DFT-r2SCAN predicts that tetragonal SmAg2Ge2 in No. 139 has a bare Drude plasma energy of 4.32 eV, a lowest principal unscreened plasma frequency of 3.89 eV, a first (lowest) plasmon energy of 14.45 eV, a plasmonic FOM (−Re ε/Im ε) at 633 nm of 0.07, an opaque-surface solar absorptance α_sol of 45 % and a fraction of daylight transmitted by a 10-nm-thick film of 32 %.
DFT-r2SCAN gives orthorhombic Hf3Ru4Ga in No. 47 a bare Drude plasma energy of 4.20 eV, a lowest principal unscreened plasma frequency of 3.50 eV, a first (lowest) plasmon energy of 16.23 eV, an opaque-surface solar absorptance α_sol of 50 %, a fraction of daylight transmitted by a 10-nm-thick film of 24 % and an energy width ΔE of the hyperbolic window of 0.00 eV.
DFT-r2SCAN gives Ca3Cu2Si4 in C2/m a bare Drude plasma energy of 3.62 eV, a lowest principal unscreened plasma frequency of 2.14 eV, a first (lowest) plasmon energy of 13.88 eV, an opaque-surface solar absorptance α_sol of 56 %, a fraction of daylight transmitted by a 10-nm-thick film of 36 % and an energy width ΔE of the hyperbolic window of 0.00 eV.
DFT-r2SCAN predicts that Hf2BiP in R3m has a bare Drude plasma energy of 1.60 eV, a lowest principal unscreened plasma frequency of 1.28 eV, a first (lowest) plasmon energy of 18.63 eV, an opaque-surface solar absorptance α_sol of 46 %, a fraction of daylight transmitted by a 10-nm-thick film of 20 % and an energy width ΔE of the hyperbolic window of 0.00 eV.
DFT-r2SCAN predicts that hexagonal EuIn2 in No. 194 has a bare Drude plasma energy of 1.79 eV, a lowest principal unscreened plasma frequency of 1.33 eV, a first (lowest) plasmon energy of 11.37 eV, an opaque-surface solar absorptance α_sol of 44 %, a fraction of daylight transmitted by a 10-nm-thick film of 14 % and an energy width ΔE of the hyperbolic window of 0.00 eV.
DFT-r2SCAN predicts that Nb4Ge2C in Pbam has a bare Drude plasma energy of 3.05 eV, a lowest principal unscreened plasma frequency of 2.69 eV, a first (lowest) plasmon energy of 19.77 eV, an opaque-surface solar absorptance α_sol of 46 %, a fraction of daylight transmitted by a 10-nm-thick film of 20 % and an energy width ΔE of the hyperbolic window of 0.00 eV.
DFT-r2SCAN predicts that tetragonal La2Ir4InSb3 in No. 115 has a bare Drude plasma energy of 3.39 eV, a lowest principal unscreened plasma frequency of 2.72 eV, a first (lowest) plasmon energy of 15.79 eV, an opaque-surface solar absorptance α_sol of 50 %, a fraction of daylight transmitted by a 10-nm-thick film of 29 % and an energy width ΔE of the hyperbolic window of 0.00 eV.
DFT-r2SCAN gives orthorhombic Sr2ZnAl2 in No. 71 a bare Drude plasma energy of 3.85 eV, a lowest principal unscreened plasma frequency of 2.10 eV, a first (lowest) plasmon energy of 10.57 eV, a plasmonic FOM (−Re ε/Im ε) at 633 nm of 0.25, an opaque-surface solar absorptance α_sol of 40 % and a fraction of daylight transmitted by a 10-nm-thick film of 28 %.
DFT-r2SCAN predicts that monoclinic Ag8ZnGa2 in No. 12 has a bare Drude plasma energy of 7.04 eV, a lowest principal unscreened plasma frequency of 6.66 eV, a plasmonic FOM (−Re ε/Im ε) at 633 nm of 1.5, an opaque-surface solar absorptance α_sol of 19 %, a fraction of daylight transmitted by a 10-nm-thick film of 29 % and an energy width ΔE of the hyperbolic window of 0.00 eV.
DFT-r2SCAN predicts that cubic Nb6AlSb in No. 200 has a bare Drude plasma energy of 3.21 eV, a first (lowest) plasmon energy of 19.21 eV, an opaque-surface solar absorptance α_sol of 39 %, a fraction of daylight transmitted by a 10-nm-thick film of 18 % and a mean imaginary dielectric constant ε₂ due to interband transitions at wavelengths of 800 to 2500 nm of 51.
DFT-r2SCAN predicts that monoclinic Zn2Ga4Sn in No. 12 has a bare Drude plasma energy of 8.21 eV, a lowest principal unscreened plasma frequency of 7.67 eV, a first (lowest) plasmon energy of 13.59 eV, a plasmonic FOM (−Re ε/Im ε) at 633 nm of 1.5, an opaque-surface solar absorptance α_sol of 13 % and a fraction of daylight transmitted by a 10-nm-thick film of 8 %.
DFT-r2SCAN gives ZrCoGe in P4/nmm a bare Drude plasma energy of 2.92 eV, a lowest principal unscreened plasma frequency of 1.94 eV, a first (lowest) plasmon energy of 17.27 eV, an opaque-surface solar absorptance α_sol of 49 %, a fraction of daylight transmitted by a 10-nm-thick film of 29 % and an energy width ΔE of the hyperbolic window of 0.00 eV.